crystal & symmetry & method & result \\
\hline
VTi$_{2}$C$_{2}$N & I4mm & DFT (PBEsol) & volume of the unit cell (12 atoms) 111.7 Å³ \\
Cr$_{3}$V & Fm$\bar{3}$m & vdW-DF2 & volume of the unit cell 199.9 Å³; number of atoms in the cell 16 \\
CsMnSbSe3 & Cmc21 & r2SCAN+rVV10 & volume of the unit cell (24 atoms) 734.4 Å³; volume per atom 30.60 Å³ \\
Ru$_{7}$Al & P2/m & r2SCAN meta-GGA & volume of the unit cell (Z = 1) 109.5 Å³ \\
MnCo$_{2}$Li$_{5}$O$_{8}$ & P$\bar{1}$ & r2SCAN+U & volume of the unit cell 258.9 Å³; number of formula units Z 2; volume per atom 8.090 Å³ \\
PdSrBaSi & R3m & r2SCAN meta-GGA & volume of the unit cell (hexagonal axes, Z = 3) 428.9 Å³ \\
Al$_{4}$Cu$_{3}$Ni & P4/mmm & DFT (PBEsol) & volume of the unit cell 100.4 Å³; number of formula units Z 1 \\
Hf8 S2 Se1 Te1 & Imm2 & SevenNet-l3i5 (machine-learned potential) & volume of the unit cell (24 atoms) 504.0 Å³ \\
ε-FeSi-type nickel monosilicide & - & DFT (PBEsol) & volume of the unit cell (8 atoms) 89.28 Å³; volume per atom 11.16 Å³ \\
AuPdCaSr & Amm2 & r2SCAN meta-GGA & volume of the unit cell 210.5 Å³; number of formula units Z 2; volume per atom 26.31 Å³ \\
ZnTaGe$_{2}$ & P4/mmm & MS1 & volume of the unit cell 64.35 Å³; number of atoms in the cell 4 \\
Pt$_{2}$HfSe$_{5}$Te & Cm & rev-vdW-DF2 & volume of the unit cell (18 atoms) 434.0 Å³ \\
Mn$_{2}$YGeSi & I4mm & DFT (PBEsol) & volume of the unit cell 155.8 Å³; number of atoms in the cell 10; volume per atom 15.58 Å³ \\
kesterite-type CZSiS & - & HSE06 hybrid DFT & volume of the unit cell 293.1 Å³; number of formula units Z 2; volume per atom 18.32 Å³ \\
Ba2CaPbO & P4/mmm & revPBE+D3(BJ) & volume of the unit cell (5 atoms) 151.0 Å³; volume per atom 30.20 Å³ \\
MnAl6Ge2 & P-62m & DFT (PBEsol) & volume of the unit cell (9 atoms) 141.7 Å³ \\
AgKSe & P6$_{3}$/mmc & r2SCAN meta-GGA & volume of the unit cell 163.7 Å³; number of formula units Z 2 \\
Sc6O3N2 & C2/m & SevenNet-l3i5 (machine-learned potential) & volume of the unit cell 274.9 Å³; number of formula units Z 2 \\
Bi$_{2}$Mg$_{2}$Ba & P$\bar{3}$m1 & HSEsol & volume of the unit cell (Z = 1) 166.2 Å³ \\
TiSi$_{3}$O$_{8}$ & P$\bar{4}$m2 & DFT (PBEsol) & volume of the unit cell (Z = 1) 224.7 Å³ \\
PdTlPb & Fmmm & r2SCAN meta-GGA & volume of the unit cell 554.9 Å³; number of formula units Z 8 \\
gamma-magnesium silver antimonide & - & PET-OMAD-S (machine-learned potential) & volume of the unit cell 270.8 Å³; number of formula units Z 4; volume per atom 22.57 Å³ \\
Pt$_{2}$B & P6$_{3}$/mmc & rev-vdW-DF2 & volume of the unit cell 77.04 Å³; number of atoms in the cell 6 \\
ZrPd2Al5 & I4/mmm & DFT (PBEsol) & volume of the unit cell (Z = 2) 249.9 Å³ \\
Sr2LaZn2 & P4/mbm & r2SCAN meta-GGA & volume of the unit cell 325.4 Å³; number of atoms in the cell 10; volume per atom 32.54 Å³ \\
AlGa$_{4}$NSb$_{4}$ & R3m & SevenNet-0 (machine-learned potential) & volume of the unit cell (hexagonal axes, 30 atoms) 796.8 Å³ \\
InCN$_{2}$ & P6$_{3}$/mmc & DFT (PBEsol) & volume of the unit cell 113.3 Å³; number of formula units Z 2; volume per atom 14.16 Å³ \\
NiPt$_{2}$Ta & Pmmn & HSE06 hybrid DFT & volume of the unit cell 115.0 Å³; number of atoms in the cell 8 \\
fluorite-type Sn$_{2}$Pt & Fm$\bar{3}$m & WC & volume of the unit cell 270.0 Å³; number of atoms in the cell 12; volume per atom 22.50 Å³ \\
Cm2H4Se & R-3m & r2SCAN meta-GGA & volume of the unit cell (hexagonal axes, 21 atoms) 283.3 Å³ \\
VLaF$_{7}$ & Pmmn & r2SCAN+rVV10 & volume of the unit cell 225.9 Å³; number of atoms in the cell 18; volume per atom 12.55 Å³ \\
Pd$_{2}$NiF$_{6}$ & P2$_{1}$/c & r2SCAN+U & volume of the unit cell (Z = 8) 929.5 Å³ \\